Calculated properties

tetragonal NiCuAl$_{2}$ in P4/mmm, tetragonal, (110) facet, 6.1 Å thin film | PBEsol | workfunction: 4.73 eV
tetragonal Ti$_{2}$CO in I4$_{1}$/amd, tetragonal, (110) facet, 7.5 Å thin film | HSE06 | workfunction: 3.07 eV
tetragonal UAsTe in P4/nmm, tetragonal, (100) facet, 10.2 Å thin film | PBEsol | workfunction: 4.29 eV
hexagonal holmium diboride in P6/mmm, hexagonal, (0001) facet, top layer a half layer of Ho, then 2 B | r²SCAN | workfunction: 3.11 eV